Calculations on Zr3Sc4O12 in P1, triclinic with r²SCAN (remark: signs depend on the cell's orientation) yield a piezo coefficient d21 of 0.4 pC/N, a piezo coefficient d22 of 0.2 pC/N, a piezo coefficient d23 of -0.6 pC/N, a piezo coefficient d24 of -0.1 pC/N, a piezo coefficient d25 of 0.2 pC/N and a piezo coefficient d26 of 0.2 pC/N.
Calculations on Y4GeTe4 in C2/m, monoclinic with r²SCAN+rVV10 yield a first-neighbor distance r(Y–Ge) of 2.92 angstrom and a first-neighbor distance r(Y–Te) of 3.04 angstrom.
With r²SCAN+rVV10, we obtain for a Cmcm ScGe2(021)/R3m InGaZnO4(11-20) stack (remark: this method failed a lab check: work of separation) a work of separation W_sep of 1.40 J/m2.
Calculations on Ni3MoTi4 in Pmmm, orthorhombic with r²SCAN yield a n(Ti 3d) per atom summed over filled states of 2.9, a normalized first moment of the occupied Ti 3d projected density of states about E_F of -2.09 eV, a n(Mo 4d) per atom summed over filled states of 5.7, a normalized first moment of the occupied Mo 4d projected density of states about E_F of -1.98 eV, a n(Ni 3d) per atom summed over filled states of 8.8 and a normalized first moment of the occupied Ni 3d projected density of states about E_F of -2.56 eV.
Calculations on Al3Mo2 in Fdd2, orthorhombic (same cell size and shape as Nb2Al3) with PBEsol+DMFT yield a largest paramagnetic-state d-shell local moment at long times of 0.268 μ_B, a max. d-shell μ_inst of 1.821 μ_B and a m*/m_band of 1.208.
Calculations on the AlCo2(103) surface in P4/mmm, tetragonal with r²SCAN yield a γ_surf of 2.3 J/m2.
Calculations on NpAgCa2O6 in C2/m, monoclinic with r²SCAN shifted to the HSE06 gap yield a calculated onset energy in excess of the band gap E_g of 0.00 eV, an optical absorption edge at 10 μm⁻¹ (direct transitions only) of 1.89 eV and an ideal solar cell efficiency for a 0.5 μm thick absorber with direct absorption only of 15.6 %.
With r²SCAN, we obtain for ZrPt6Al in P4/mmm a bulk elastic modulus of 242 GPa.
Calculations on GeP4 in P2_1/c, monoclinic with r²SCAN yield a shear modulus μ of 21.0 GPa, a Young's modulus of 54.2 GPa, a Poisson's coefficient ν of 0.29, a theoretical density of 3.30 g/cm³, an inverse volume compressibility of 39.6 GPa and an A_U of 2.2.
Calculations on the beta-FeBiO3(100) surface in Pnma, orthorhombic (terminated by 2 O over Bi, from the bulk band edges) with HSE yield a CBM depth below vacuum of 3.5 eV.
Calculations on IrLi2Na2O4 in C2/m, monoclinic with LDA yield a net magnetic moment μ of 0.1 μ_B/atom.
With r²SCAN, we obtain for Mg2Ge2As3P in C2, monoclinic (remark: signs depend on the cell's orientation) a r61 of 3.08 pm/V, a r43 of -2.99 pm/V, a r32 of -2.93 pm/V, a r12 of 2.91 pm/V, a r41 of -2.60 pm/V and a r63 of -2.42 pm/V.
With LDA, we obtain for Cu4Ag3 in R3, rhombohedral a DOS within ~0.4 eV of E_F of 0.285 states/eV per atom.
With r²SCAN+rVV10, we obtain for RbAuPuS3 in Cmcm an absolute value of the spin moment μ_S at the Pu site (SOC included) of 3.92 μ_B.
Calculations on amorphous ZrO2 on monolayer MoTe2 with dielectric-dependent PBE0 (remark: a learned potential made the glass; this method failed its lab check) yield a calculated E_g of the dielectric of 5.448 eV.
With r²SCAN+rVV10, we obtain for AlCa11Sb9 in Iba2, orthorhombic a ⟨q_Bader⟩(Ca) of 1.39 e, a ⟨q_Bader⟩(Al) of 1.43 e and a ⟨q_Bader⟩(Sb) of -1.86 e.
Calculations on GaZn2Ca3 in P4/mmm, tetragonal with r²SCAN yield a principal EFG component V_zz at the Zn site of 1.15 ×10²¹ V/m², an electric field gradient asymmetry η at the zinc nucleus of 0.00, a magnitude of C_Q(Zn) of 3.38 MHz, a highest NQR transition frequency for Zn of 1.01 MHz, a principal EFG component V_zz at the Ga site of -2.80 ×10²¹ V/m² and an electric field gradient asymmetry η at the gallium nucleus of 0.00.
With GGA-PBEsol, we obtain for In2PBi in I-42d a V/N of 31 Å³ per atom.
Calculations on CoCe2Sb4 in P-4m2, tetragonal with r²SCAN+rVV10 yield a net magnetic moment μ of 0.0 μ_B/atom.
With r²SCAN, we obtain for the (110) surface of BaP10 in Cmc21 (ending in P over P and P, from the bulk band edges) a CBM depth below vacuum of 3.7 eV.
Calculations on CuNiCoTi in F-43m, cubic with r²SCAN yield a V/N of 12 Å³ per atom.
Calculations on a Cr_Y center in Y4Si2O7S3 in I4_1/amd, tetragonal (16g site at (0.17, 0.42, 0.88)) with r²SCAN with HSE06 band edges yield a (+/0) defect level above the top of the valence band of 0.67 eV, a (+/0) defect level below the bottom of the conduction band of 2.87 eV, a (0/-) defect level above the top of the valence band of 1.84 eV, a (0/-) defect level below the bottom of the conduction band of 1.69 eV, a (-/2-) defect level above the top of the valence band of 3.43 eV and a (-/2-) defect level below the bottom of the conduction band of 0.10 eV.
Calculations on MnSiO4 in I41md with r²SCAN yield a shear modulus μ of 168 GPa and a Young's modulus of 421 GPa.
With TM, we obtain for SnLaO in P4/nmm, tetragonal a V/N of 23 Å³ per atom.